When C3H5NS2 [P-1] is calculated with MACE-MPA-0+D3(BJ) (machine-learned potential), the unit cell volume (22 atoms) is 251.9 Å³.